DFT results

DFT-PBE predicts that Nb3Au in Pm-3n, cubic has a volume of the unit cell of 143.5 Å³ and a number of formula units Z of 2.

DFT-r2SCAN predicts that perovskite PrTiO3 has a unit cell volume of 247.0 Å³ and a number of atoms in the cell of 20.

r2SCAN+D3(BJ) predicts that Ni5AsTeSe in Cmcm, orthorhombic has a unit cell volume (32 atoms) of 484.0 Å³.

DFT (LDA) predicts that SnGe in Pmma, orthorhombic has a unit cell volume of 113.6 Å³, a number of formula units Z of 2 and a volume per atom of 28.40 Å³.

PET-OMat-S (machine-learned potential) predicts that permingeatite (Cu3SbSe4) has a conventional cell volume (16 atoms) of 372.5 Å³ and a volume per atom of 23.28 Å³.

DFT-r2SCAN predicts that Ag8Au3 in C2/m, monoclinic has a cell volume V (22 atoms) of 381.5 Å³.

DFT-r2SCAN gives K2PdF4 in P4/mmm, tetragonal a cell volume V (Z = 1) of 126.7 Å³.

DFT-r2SCAN predicts that Li4Ho3SbSe8 in R-3m has a volume of the unit cell (hexagonal axes) of 1103 Å³ and a number of formula units Z of 3.

revPBE+D3(BJ) predicts that trigonal Te in P3221 has a conventional cell volume (3 atoms) of 94.82 Å³.

DFT-r2SCAN gives Cr3Si-type Mo3Si a unit-cell volume (Z = 2) of 117.0 Å³.

DFT-r2SCAN predicts that Au3In2Sn4 in I-4m2, tetragonal has a unit cell volume (Z = 2) of 444.2 Å³.

DFT-r2SCAN gives CaSiN2 in Pna21, orthorhombic a cell volume V (16 atoms) of 198.2 Å³.

MACE-MPA-0 (machine-learned potential) predicts that NbTeF2 in P4/mmm has a unit-cell volume of 91.48 Å³, a number of formula units Z of 1 and a volume per atom of 22.87 Å³.

DFT-HSE06 predicts that NaFeO3 in R-3, rhombohedral has a conventional cell volume (hexagonal axes) of 329.8 Å³, a number of formula units Z of 6 and a volume per atom of 10.99 Å³.

DFT-HSE06 predicts that Ba4YBiO8 in Cmmm has a unit-cell volume (28 atoms) of 493.1 Å³.

DFT-PBEsol predicts that ZrTi3Cu4 in P4mm, tetragonal has a cell volume V of 116.8 Å³ and a number of atoms in the cell of 8.